DFT results

* TaPtGe (space group P21/m): DFT (PBEsol) density 15.59 g/cm³, mean distance to the nearest neighbour 2.565 Å, lattice constant a 4.238 Å, lattice constant b 3.496 Å, lattice constant c 6.568 Å, β of the conventional cell 100.9 °
* Sn3NO4F3 (space group R3), at 5 GPa: HSE06 hybrid DFT volume 15 Å³/atom
* O6TaVZr (space group P42nm): HSE06 hybrid DFT electronic permittivity 4.77, refractive index 2.19, birefringence 0.093, reflectance below the gap 0.138, electronic polarisability 14.0 Å³ per formula unit
* Br6CdK4 (space group R-3c): r2SCAN+rVV10 bulk modulus 18 GPa
* AgAu2CsSe2 (space group C2/m): r2SCAN meta-GGA lowest optical phonon at the zone centre (negative if imaginary) 39.31 cm⁻¹, mean electronic relative permittivity 5.142, long-wavelength refractive index (mean over directions) 2.268
* GeIn4P2Te (space group I-42m): HSE06 hybrid DFT volume 29 Å³/atom
* Ag3Al2InSe6 (space group I-4): DFT (PBEsol) volume 25 Å³/atom
* STeW (space group P1), As dopant on a Te site (site 1 of 4), 1 of 8 replaced: r2SCAN+rVV10 lattice constant a 3.329 Å, lattice constant b 5.775 Å, lattice constant c 13.78 Å, mean distance from the doped site to its 3 nearest neighbours 2.568 Å, change in volume per atom -2.527 %
* Ca5Cu2Ir2O12 (space group P1): r2SCAN+U energy of formation -2.0 eV/atom
* PoO(TeO3) (space group C2/c): HSE06 with spin-orbit coupling where it matters, over all directions mean electron mass 0.65 m_e
* As4Fe (space group C2/m): r2SCAN with spin–orbit coupling (remark: The undoped crystal's own electrons and holes change the coefficient by 10 μV/K or more up to 10¹⁸ per cm³ at 300 K, up to 10¹⁹ at 600 K and up to 10²⁰ at 900 K, and the second set's often at heavier doping and lower temperature too. Those values hang on the gap, and on giving electrons and holes the same relaxation time. r2SCAN usually makes a gap too narrow. HSE06 gives these bands a gap of 0.66 eV) undoped Seebeck coefficient (third, 300 K) -230 μV/K, undoped Seebeck coefficient (third, 600 K) -156 μV/K, undoped Seebeck coefficient (third, 900 K) -107 μV/K
* As2NRh2Sr2 (space group C2/m): r2SCAN meta-GGA energy of formation -0.8 eV/atom